First-principles data

glassy SiBOx (Si:B = 83:17)
functional: r2SCAN+rVV10
remark: a learned potential made the glass; the cells have voids
longitudinal elastic wave speed: 5.38 km/s
shear wave velocity: 3.18 km/s

Ag2VO2(AsO4) in #2
functional: r2SCAN+SOC
remark: The undoped crystal's own electrons and holes change the coefficient by 10 μV/K or more up to 10¹⁸ per cm³ at 900 K, and the second set's often at heavier doping and lower temperature too. Those values hang on the gap, and on giving electrons and holes the same relaxation time. r2SCAN usually makes a gap too narrow. HSE06 gives these bands a gap of 2.88 eV; The holes are so heavy that they may hop rather than move in bands, which the calculation assumes
Seebeck coefficient S of the undoped material at 900 K: -554 μV K⁻¹

Y3Ga5 in #62
functional: r2SCAN
elastic stiffness C11: 112 GPa
elastic stiffness C12: 45.7 GPa
elastic stiffness C13: 64.8 GPa
elastic stiffness C22: 155 GPa
elastic stiffness C23: 48.1 GPa
elastic stiffness C33: 112 GPa

BaMgB2O5 in #5, (100) in-plane biaxial strain of +1%
functional: SevenNet-0+D3(BJ) (machine-learned potential)
lowest Γ-point phonon frequency excluding acoustic modes (imaginary reported as negative): 99.57 cm^-1

GaAs(110) [F-43m] with an YTaO4(001) [P2/c] overlayer
functional: r2SCAN+rVV10
work of separation: 0.808 J/m^2
minimum distance across the interface d_min: 1.94 Å
interfacial dipole energy: -0.523 eV

C8H24Ge4MnN2S10 in #82
functional: r2SCAN+rVV10
average electron effective mass: 4.40 m0

BaBeF4 in Pnma, (210) surface, ending in F over F and BaBeF, from the bulk band edges
functional: r2SCAN
CBM depth below vacuum: 0.78 eV

Bi2CuInO6 in #1
functional: r2SCAN+rVV10
calculated band gap Eg: 0.92 eV

Mg2AlTaN4 in Pmn21, electrons
functional: HSE06+SOC
Seebeck coefficient (1e+18 cm⁻³ doping, 900 K): -676 μV K⁻¹
Seebeck coefficient (1e+19 cm⁻³ doping, 900 K): -478 μV K⁻¹
Seebeck coefficient (1e+20 cm⁻³ doping, 900 K): -287 μV K⁻¹
Seebeck coefficient (1e+21 cm⁻³ doping, 900 K): -126 μV K⁻¹

YPtGa5 in #123
functional: r2SCAN
remark: metallic, and in good metals electrons carry most of the heat
B/G ratio: 2.17
longitudinal acoustic velocity: 4.29 km/s
transverse wave speed cT: 2.29 km/s
average elastic wave velocity vm: 2.56 km/s
TD: 289 K
minimum lattice thermal conductivity: 0.71 W/mK

LaBiO2Te in #107
functional: r2SCAN+SOC
remark: The undoped crystal's own electrons and holes change the coefficient by 10 μV/K or more up to 10¹⁸ per cm³ at 600 K and up to 10¹⁹ at 900 K, and the second set's often at heavier doping and lower temperature too. Those values hang on the gap, and on giving electrons and holes the same relaxation time. r2SCAN usually makes a gap too narrow. HSE06 gives these bands a gap of 1.01 eV
Seebeck coefficient S of the undoped material at 600 K: -195 μV K⁻¹
Seebeck coefficient S of the undoped material at 900 K: -56 μV K⁻¹

CuPt-ordered Ga2AsP
functional: r2SCAN+SOC
intrinsic a-axis conductivity normalised by the relaxation time τ at 900 K: 0.0016 ×10¹⁸ per Ω m s
c-axis electrical conductivity per relaxation time σ/τ of the undoped material at 900 K: 0.00094 ×10¹⁸ per Ω m s

AgInZrTe3 in #11
functional: r2SCAN+rVV10 shifted to the HSE06 gap
calculated absorption threshold measured from the band-gap energy: 0.11 eV
photon energy at which the direct absorption coefficient reaches 10 μm⁻¹: 1.35 eV
direct optical absorption coefficient α at λ = 589 nm: 43 per μm
maximum theoretical PV efficiency for a 0.5-micrometer-thick absorber (direct absorption only): 2.1 %

NaSnH in #11
functional: PBEsol
ΔHf: -0.13 eV atom⁻¹

melilite-type Ba2MgGe2O7, hole carriers
functional: HSE06+SOC
remark: The holes are so heavy that they may hop rather than move in bands, which the calculation assumes
maximum S²σ/τ at 300 K: 7.2 ×10¹⁰ W/(m K² s)

CrSeI in #63
functional: r2SCAN+rVV10
energy above the hull (EAH): 21 meV atom⁻¹
atomisation energy per atom: 3.36 eV atom⁻¹
density ρ: 4.86 g/cm^3
formation energy E_f calculated with spin–orbit coupling (SOC): -0.721 eV atom⁻¹